Sr2TlIO6 (space group R3) by MACE-MPA-0 (machine-learned potential) => cell volume V (hexagonal axes, 30 atoms) 537.8 Å³
Y2Sc3N5 (space group Immm) by DFT-PBE => cell volume V 257.4 Å³, number of formula units Z 2
CsRbSrSe2O8 (space group R3m) by r2SCAN0+SOC => volume of the conventional unit cell (hexagonal axes) 658.5 Å³, number of formula units Z 3
Eu3S4 (space group I-43d) by BEEF-vdW => volume of the unit cell (28 atoms) 654.4 Å³
Y4Hf3ZrAs4 (space group No. 12) by DFT-HSE06 => unit cell volume 526.7 Å³, number of formula units Z 2
Fe3Ni2 (space group No. 139) by DFT-r2SCAN => volume of the unit cell 113.2 Å³, number of atoms in the cell 10
Li2TaSbO6 (space group No. 83) by DFT-PBE => unit-cell volume 115.4 Å³, number of formula units Z 1
Y8Sc23TiO48 (space group No. 3) by DFT-r2SCAN => volume of the conventional unit cell (80 atoms) 1006 Å³, volume per atom 12.58 Å³
Li2Ag2SO (space group Immm) by DFT-r2SCAN => conventional cell volume (24 atoms) 411.5 Å³
Mg2CdSn3O6 (space group No. 8) by DFT-r2SCAN => unit cell volume (Z = 2) 418.3 Å³
ordered Sn0.5Ge0.5O (space group No. 129) by r2SCAN+rVV10 => unit cell volume (8 atoms) 122.9 Å³, volume per atom 15.37 Å³
ScNb4C4N (space group P4/nmm) by DFT-r2SCAN => conventional cell volume 225.2 Å³, number of formula units Z 2